DFT results

Crystal	Space group	Case	Functional	Result
Ti2Nb2CrN5	R3m	-	DFT (r2SCAN)	DOS within ~0.4 eV of E_F 0.389 states/eV per atom; spin polarization near the Fermi level 1.35 %; largest local spin magnetic moment μ_spin 2.499 μB; total energy with respect to the R3̄m configuration with 29% unlike-atom pairs 7.911 meV/atom
Sc₃SiS₂(011) surface	Immm	a half-occupied layer of Sc termination above S, Sc and Si	DFT (r2SCAN)	mean in-plane tensile surface stress -0.3 N/m
Y3GaO6	Cmc21	(110) surface, ending in O over Y, from the bulk band edges	hybrid DFT (HSE06)	conduction band minimum below the vacuum level 0.81 eV
Li3CeBi2	P-3m1	at 600 K	DFT (r2SCAN)	median mean free path of heat carriers 23 nm; thermal-conductivity-weighted median phonon group velocity 1.8 km s⁻¹; median lifetime of heat-carrying phonons 12 ps